- Ir5Al8 (Pm-3m): DFT (r2SCAN) unit cell volume 203.7 Å³, number of atoms in the cell 13
- BeGe2Y (Cmcm): r2SCAN+rVV10 unit cell volume 280.8 Å³, number of formula units Z 4, volume per atom 17.55 Å³
- CS14 (R-3m): vdW-DF-cx unit-cell volume (hexagonal axes) 1101 Å³, number of formula units Z 3
- As3Cl4PTe4 (P3m1): rVV10 conventional cell volume 324.4 Å³, number of formula units Z 1